Computed values

## C18H22CoN4O16 in P-1
HSE06 hybrid DFT results
calculated min. direct gap: 2.57 eV

## RhBaSb₂ in Cmcm
r2SCAN+rVV10 results
average Bader charge of Ba: 1.26 e
average Bader charge of Rh: -0.74 e
average Bader charge of Sb: -0.26 e

## Bi₂CuRuO₆ in R3
AM05 results
remark: not the ground state; doubtful
E_form: -0.97 eV/atom

## Ga₃V₂Ti₂ in Cmmm
r2SCAN meta-GGA results
orbital-resolved DOS at E_F for Ti 3d (eV⁻¹ per Ti atom): 1.01
orbital-resolved DOS at E_F for V 3d (eV⁻¹ per V atom): 1.04
orbital-resolved DOS at E_F for Ga 4s (eV⁻¹ per Ga atom): 0.009
orbital-resolved DOS at E_F for Ga 4p (eV⁻¹ per Ga atom): 0.18

## IrLa₃Se₂ in Fddd
r2SCAN+rVV10 results
Drude plasma frequency: 1.71 eV
RMS Fermi velocity: 2.34 ×10⁵ m/s
resistivity–mean free path product (ρλ): 43.5 ×10⁻¹⁶ Ω m²
minimum plasma frequency: 0.90 eV
ω_p,max: 2.15 eV
resistivity scaling figure of merit ρλ for the best axis: 27.7 ×10⁻¹⁶ Ω m²

## trigonal MgO₂H₂(0001) deposited on cubic beryllium telluride (111)B, coincidence cell 2
r2SCAN+rVV10 results
work of separation W_sep: 1.22 J m⁻²
shortest distance across the interface: 1.69 Å
interface dipole (ID): -5.40 eV

## Si3GeC6 in Cm, +1.5% biaxial strain in the (100) plane
HSE06 hybrid DFT results
calculated band gap: 1.46 eV

## Sn₂Ni₂La₂SiGe in Amm2, 1 + 1 superlattice
DFT (PBEsol) results
volume per atom: 20.5 Å3/atom

## SnTi in Pnma
r2SCAN meta-GGA results
unscreened free-electron (Drude) plasma energy: 1.80 eV
lowest bare plasma energy over all polarisations: 1.68 eV
lowest plasmon excitation energy: 15.77 eV
solar-weighted absorptance of an optically thick sample: 49 %
light transmittance τ_v of a 10 nm layer: 34 %
width of the hyperbolic frequency range: 0.00 eV

## HgMg₂S₃ in Fdd2, magnesium vacancy, site 8a at 0 0 0
r2SCAN with HSE06 band edges results
remark: further charges may be stable
(2+/4+) CTL above the VBM: 0.47 eV
(2+/4+) CTL below the CBM: 2.28 eV
(0/2+) CTL above the VBM: 1.02 eV
(0/2+) CTL below the CBM: 1.73 eV
(2−/0) CTL above the VBM: 1.46 eV
(2−/0) CTL below the CBM: 1.29 eV

## SnPb₂SrO in P4/mmm, on the lattice of Ba2SrSnO
HSE06 hybrid DFT results
lowest optical-branch frequency at the BZ center (negative for an imaginary mode): -176.7 cm-1

## CuLaAs in P6₃/mmc
r2SCAN meta-GGA results
lanthanum 5d occupation number per atom: 2.3
band center ε_5d − E_F of occupied La states: -2.34 eV
lanthanum 4f occupation number per atom: 0.2
band center ε_4f − E_F of occupied La states: -2.33 eV
copper 3d occupation number per atom: 9.7
band center ε_3d − E_F of occupied Cu states: -3.56 eV

## Ag3Hg2In3Te8 in P-4
r2SCAN+rVV10 results
vibrational free energy at 50 K: 15 meV atom⁻¹
vibrational free energy at 100 K: 6 meV atom⁻¹
vibrational free energy at 200 K: -28 meV atom⁻¹
vibrational free energy at 298 K: -74 meV atom⁻¹
vibrational free energy at 600 K: -258 meV atom⁻¹
vibrational free energy at 1000 K: -562 meV atom⁻¹

## ZnRu₃Y₂ in R-3m
r2SCAN + spin-orbit coupling results
orbital moment μ_L of Y for spins parallel to the c axis: -0.001 μB

## cubic aluminum antimonide (100)/cubic cadmium selenide (100) interface, coincidence cell 3
r2SCAN+rVV10 with HSE06 band edges results
valence band step from CdSe to AlSb: 0.83 eV

## Al₄SiO₈ in C2/m, temperature: 900
r2SCAN meta-GGA results
lattice thermal conductivity along the c axis at 900 K (BTE, r2SCAN): 6.80 W/mK

## Bi₂InMg₉ in P4/mmm
r2SCAN meta-GGA results
compression modulus: 44 GPa

## NiO in Fm-3m, temperature: 300, mass of: O, mass: 4.0
Boltzmann equation in r2SCAN+U, with O's mass set to 4 results
remark: without scattering by spins
κ_l,avg (300 K, BTE, r2SCAN+U, mass of one element modified): 88.53 W/mK
lattice thermal conductivity along the most conductive direction at 300 K from the Boltzmann transport equation (r2SCAN+U, atomic mass of one element changed): 88.53 W/mK
lattice thermal conductivity along the least conductive direction at 300 K (BTE, r2SCAN+U, atomic mass of one element modified): 88.53 W/mK
max/min anisotropy of κ_lat at 300 K from the r2SCAN+U phonon BTE with mass substitution on one element: 1.00
isotopically pure κ_lat at 300 K (orientational average, phonon BTE, r²SCAN+U, mass substitution on one element): 120.95 W/mK
a-axis lattice thermal conductivity at 300 K (BTE, r2SCAN+U, atomic mass of one element modified): 88.53 W/mK

## Ru₂DyP₂ in I4/mmm, recoil-free γ-ray resonance absorption by ruthenium-99
r2SCAN meta-GGA results
Ru Mössbauer isomer shift with respect to ruthenium metal: -0.44 mm/s
quadrupole coupling eQV_zz at the Ru site: 0.03 mm/s
V_zz(Ru): 0.33 ×10²¹ V/m²
EFG asymmetry parameter η at the Ru site: 0.00

## SnPtS in Pca2₁, temperature: 300
Boltzmann equation in PET-MAD, on a structure that the potential relaxed and DFT didn't results
mean lattice thermal conductivity κ_L at 300 K (BTE, machine learning potential): 16.05 W/mK
κ_ph at 300 K along the most thermally conductive direction, from the BTE using a machine learning potential (MLP): 17.16 W/mK
MLIP-BTE phonon thermal conductivity at 300 K, minimised over all directions: 13.86 W/mK
anisotropy factor κ_lat(max)/κ_lat(min) at T = 300 K from the BTE with MLIP force constants: 1.24
isotropic average of κ_l at 300 K in the absence of isotopic disorder (MLFF-based Boltzmann transport calculation): 16.73 W/mK
MLIP-BTE average phonon linewidth normalized by frequency at 300 K: 0.30 %

## BiZnTi₂ in P4/mmm, (001) surface
r2SCAN meta-GGA results
E_vac − E_F: 4.48 eV

## BeGeAsP in I2₁2₁2₁
r2SCAN meta-GGA results
remark: signs depend on the cell's orientation
piezo coefficient d14: 1.8 pC/N
piezo coefficient d25: 1.9 pC/N
piezo coefficient d36: 1.7 pC/N

## C₈H₁₁Br₃Ti in P-1
r2SCAN+rVV10 results
m* of holes at 2° from the a-axis: 1.9 mₑ
effective hole mass along a direction tilted 7° from the normal to the a–b plane: 14 mₑ
effective mass of holes at 13° to the ac-plane normal: 41 mₑ

## Sr₆P₃N in R-3, conduction electrons
r2SCAN + spin-orbit coupling results
(S²σ/τ)_max at T = 300 K: 2.1 ×10¹⁰ W/(m K² s)
(S²σ/τ)_max at T = 600 K: 5.6 ×10¹⁰ W/(m K² s)
(S²σ/τ)_max at T = 900 K: 9.5 ×10¹⁰ W/(m K² s)

## K₂HBr in Pnma
r2SCAN+rVV10 results
effective mass of holes in the b direction: 3.1 mₑ
hole mass along the a-axis: 3.1 mₑ
hole effective mass along the c axis: 4.7 mₑ

## cubic SiGe(110)/cubic silicon(110) interface
r2SCAN+rVV10 with HSE06 band edges results
valence band step from Si to SiGe: 0.489 eV
conduction band step from Si to SiGe: 0.381 eV
experimental value: the interface of Si with Si0.5Ge0.5: valence band offset 0.24 eV (Si0.5Ge0.5's edge is the higher, film, strained, on Si0.75Ge0.25 buffer, error 60 meV, in situ x-ray photoemission), conduction band offset 185 meV (Si0.5Ge0.5's edge is the higher, film, 298 K, strain-symmetrized superlattice, I-V transport)

## CuIr₆Ru in P4/mmm
r2SCAN meta-GGA results
unsigned quadrupole coupling constant (QCC) of Cu: 9.31 MHz
highest nuclear quadrupole resonance frequency of copper: 4.66 MHz

## monocalcium aluminate in P2₁/m, conduction electrons
HSE06 + spin-orbit coupling results
Seebeck coefficient S at T = 600 K and doping concentration 1e+18 cm⁻³: -685 μV/K
Seebeck coefficient S at T = 600 K and doping concentration 1e+19 cm⁻³: -488 μV/K
Seebeck coefficient S at T = 600 K and doping concentration 1e+20 cm⁻³: -299 μV/K
Seebeck coefficient S at T = 600 K and doping concentration 1e+21 cm⁻³: -128 μV/K

## Zn₆Cd₈SeS₁₃ in C2
HSE06 hybrid DFT results
calculated largest eigenvalue gap in the neighborhood of the Fermi level: 2.296 eV
calculated energy gap between occupied and unoccupied states: 2.296 eV

## VInLi₂F₆ in P1
r2SCAN + spin-orbit coupling results
spin magnetisation: 0.17 T

## Bi₂Sc₂Ca₂S in I4/mmm
r2SCAN+rVV10 results
average Bader charge of Ca: 1.40 e
average Bader charge of Sc: 1.44 e
average Bader charge of Bi: -1.94 e
average Bader charge of S: -1.81 e

## monoclinic silicon arsenide, holes
HSE06 + spin-orbit coupling results
Seebeck coefficient S at T = 900 K and doping concentration 1e+18 cm⁻³: 625 μV/K
Seebeck coefficient S at T = 900 K and doping concentration 1e+19 cm⁻³: 426 μV/K
Seebeck coefficient S at T = 900 K and doping concentration 1e+20 cm⁻³: 227 μV/K
Seebeck coefficient S at T = 900 K and doping concentration 1e+21 cm⁻³: 56 μV/K